[DFT-r2SCAN] La4Y3ScS8 (No. 166): energy above the hull (EAH) = 17 meV per atom, cohesive energy Ec = 5.80 eV atom⁻¹, total DOS at the Fermi energy = 0.48 per eV per atom, unrenormalised electronic heat capacity coefficient = 18.1 mJ/(mol K²), crystallographic density Dx = 5.12 g/cm3
[r2SCAN+rVV10] Rb2AuI8 (No. 12): energy above the hull (EAH) = 86 meV per atom, cohesive energy Ec = 2.14 eV atom⁻¹, total DOS at the Fermi energy = 0.15 per eV per atom, unrenormalised electronic heat capacity coefficient = 3.7 mJ/(mol K²), crystallographic density Dx = 4.74 g/cm3, formation enthalpy with spin-orbit coupling = -0.586 eV atom⁻¹
[DFT-r2SCAN] TbPtP (No. 187) (remark: 4f levels left out): energy above the hull (EAH) = 0.0 meV per atom, total DOS at the Fermi energy = 0.37 per eV per atom, unrenormalised electronic heat capacity coefficient = 2.64 mJ/(mol K²), crystallographic density Dx = 11.17 g/cm3, formation enthalpy with spin-orbit coupling = -1.512 eV atom⁻¹
[DFT-r2SCAN] MoCr3Ga2C2 (No. 156): energy above the hull (EAH) = 1 meV per atom, cohesive energy Ec = 4.75 eV atom⁻¹, total DOS at the Fermi energy = 0.24 per eV per atom, unrenormalised electronic heat capacity coefficient = 4.48 mJ/(mol K²), crystallographic density Dx = 7.02 g/cm3
[r2SCAN+U] Ag3Cu4F12 (No. 12): energy above the hull (EAH) = 20 meV per atom, total DOS at the Fermi energy = 0.57 per eV per atom, unrenormalised electronic heat capacity coefficient = 25.7 mJ/(mol K²), crystallographic density Dx = 5.41 g/cm3
[DFT-r2SCAN] V5MoCr4 (No. 123): energy above the hull (EAH) = 43 meV per atom, cohesive energy Ec = 4.29 eV atom⁻¹, total DOS at the Fermi energy = 0.89 per eV per atom, unrenormalised electronic heat capacity coefficient = 20.9 mJ/(mol K²), crystallographic density Dx = 7.09 g/cm3
[r2SCAN+U] CsMg4Mn6O15 (No. 229): energy above the hull (EAH) = 0.0 meV per atom, total DOS at the Fermi energy = 0.04 per eV per atom, unrenormalised electronic heat capacity coefficient = 2.9 mJ/(mol K²), crystallographic density Dx = 4.61 g/cm3
[DFT-r2SCAN] Cr2Mn5N2 (No. 12): energy above the hull (EAH) = 76 meV per atom, cohesive energy Ec = 3.94 eV atom⁻¹, total DOS at the Fermi energy = 0.54 per eV per atom, unrenormalised electronic heat capacity coefficient = 11.52 mJ/(mol K²), crystallographic density Dx = 6.10 g/cm3
[DFT-r2SCAN] Sc6Pd5Ga (Cmmm): energy above the hull (EAH) = 6 meV per atom, cohesive energy Ec = 4.82 eV atom⁻¹, total DOS at the Fermi energy = 0.63 per eV per atom, unrenormalised electronic heat capacity coefficient = 17.8 mJ/(mol K²), crystallographic density Dx = 6.68 g/cm3
[DFT-r2SCAN] HfV2Pd8 (C2/m): energy above the hull (EAH) = 59 meV per atom, cohesive energy Ec = 4.86 eV atom⁻¹, total DOS at the Fermi energy = 0.70 per eV per atom, unrenormalised electronic heat capacity coefficient = 18.0 mJ/(mol K²), crystallographic density Dx = 11.28 g/cm3, formation enthalpy with spin-orbit coupling = -0.447 eV atom⁻¹
[DFT-r2SCAN] CrPd5Sb (P4/mmm): energy above the hull (EAH) = 25 meV per atom, cohesive energy Ec = 4.08 eV atom⁻¹, total DOS at the Fermi energy = 0.53 per eV per atom, unrenormalised electronic heat capacity coefficient = 8.82 mJ/(mol K²), crystallographic density Dx = 10.07 g/cm3, formation enthalpy with spin-orbit coupling = -0.284 eV atom⁻¹
[DFT-r2SCAN] FeNi8Pt2 (C2/m): energy above the hull (EAH) = 30 meV per atom, cohesive energy Ec = 4.93 eV atom⁻¹, total DOS at the Fermi energy = 0.80 per eV per atom, unrenormalised electronic heat capacity coefficient = 20.8 mJ/(mol K²), crystallographic density Dx = 11.88 g/cm3, formation enthalpy with spin-orbit coupling = -0.089 eV atom⁻¹
[DFT-r2SCAN] HfRuIr6 (P4/mmm): energy above the hull (EAH) = 61 meV per atom, cohesive energy Ec = 7.31 eV atom⁻¹, total DOS at the Fermi energy = 0.76 per eV per atom, unrenormalised electronic heat capacity coefficient = 14.40 mJ/(mol K²), crystallographic density Dx = 20.18 g/cm3, formation enthalpy with spin-orbit coupling = -0.388 eV atom⁻¹
[DFT-r2SCAN] MoPd5Zn4 (No. 123): energy above the hull (EAH) = 48 meV per atom, cohesive energy Ec = 3.66 eV atom⁻¹, total DOS at the Fermi energy = 0.30 per eV per atom, unrenormalised electronic heat capacity coefficient = 7.2 mJ/(mol K²), crystallographic density Dx = 10.47 g/cm3
[DFT-r2SCAN] Heusler Co2MnSi: energy above the hull (EAH) = 0.0 meV per atom, cohesive energy Ec = 4.83 eV atom⁻¹, total DOS at the Fermi energy = 0.28 per eV per atom, unrenormalised electronic heat capacity coefficient = 2.60 mJ/(mol K²), crystallographic density Dx = 7.66 g/cm3
[r2SCAN+rVV10] Ba3Ce2ThBi6 (No. 12): energy above the hull (EAH) = 58 meV per atom, cohesive energy Ec = 4.12 eV atom⁻¹, total DOS at the Fermi energy = 0.29 per eV per atom, unrenormalised electronic heat capacity coefficient = 8.3 mJ/(mol K²), crystallographic density Dx = 7.73 g/cm3, formation enthalpy with spin-orbit coupling = -1.064 eV atom⁻¹
[DFT-r2SCAN] Sr2Cu4AuSb3 (No. 115): energy above the hull (EAH) = 49 meV per atom, cohesive energy Ec = 3.53 eV atom⁻¹, total DOS at the Fermi energy = 0.26 per eV per atom, unrenormalised electronic heat capacity coefficient = 6.2 mJ/(mol K²), crystallographic density Dx = 7.64 g/cm3, formation enthalpy with spin-orbit coupling = -0.507 eV atom⁻¹
[DFT-r2SCAN] Ag3F4 (No. 139): energy above the hull (EAH) = 61 meV per atom, cohesive energy Ec = 2.91 eV atom⁻¹, total DOS at the Fermi energy = 0.57 per eV per atom, unrenormalised electronic heat capacity coefficient = 9.38 mJ/(mol K²), crystallographic density Dx = 6.39 g/cm3
[DFT-r2SCAN] Sr2Cu3O2Se2 (No. 139): energy above the hull (EAH) = 0.0 meV per atom, cohesive energy Ec = 4.37 eV atom⁻¹, total DOS at the Fermi energy = 0.20 per eV per atom, unrenormalised electronic heat capacity coefficient = 4.32 mJ/(mol K²), crystallographic density Dx = 6.15 g/cm3
[r2SCAN+rVV10] BaInGeF (No. 129): energy above the hull (EAH) = 0.0 meV per atom, cohesive energy Ec = 4.32 eV atom⁻¹, total DOS at the Fermi energy = 0.12 per eV per atom, unrenormalised electronic heat capacity coefficient = 1.16 mJ/(mol K²), crystallographic density Dx = 6.03 g/cm3
[r2SCAN+rVV10] Sn4As3Se (No. 12): energy above the hull (EAH) = 34 meV per atom, cohesive energy Ec = 3.37 eV atom⁻¹, total DOS at the Fermi energy = 0.45 per eV per atom, unrenormalised electronic heat capacity coefficient = 8.56 mJ/(mol K²), crystallographic density Dx = 6.70 g/cm3, formation enthalpy with spin-orbit coupling = -0.150 eV atom⁻¹
[DFT-r2SCAN] ErMgAg (No. 189): energy above the hull (EAH) = 0.0 meV per atom, total DOS at the Fermi energy = 0.76 per eV per atom, unrenormalised electronic heat capacity coefficient = 5.37 mJ/(mol K²), crystallographic density Dx = 7.28 g/cm3
[DFT-r2SCAN] ErPtSn (No. 189) (remark: 4f levels left out): energy above the hull (EAH) = 0.0 meV per atom, total DOS at the Fermi energy = 0.29 per eV per atom, unrenormalised electronic heat capacity coefficient = 2.01 mJ/(mol K²), crystallographic density Dx = 12.59 g/cm3, formation enthalpy with spin-orbit coupling = -1.176 eV atom⁻¹
[DFT-r2SCAN] BaLa5S8 (I-4): energy above the hull (EAH) = 27 meV per atom, cohesive energy Ec = 5.71 eV atom⁻¹, total DOS at the Fermi energy = 0.64 per eV per atom, unrenormalised electronic heat capacity coefficient = 21.3 mJ/(mol K²), crystallographic density Dx = 5.20 g/cm3